Calculated properties

Task: estimate the rSCAN result for hexagonal YSc3B8 (space group P6/mmm) (remark: doubtful: it includes the strain energy of another functional's geometry).
Answer: ΔH_mix relative to YB2 (P6/mmm) and ScB2 (P6/mmm) 23.57 meV atom⁻¹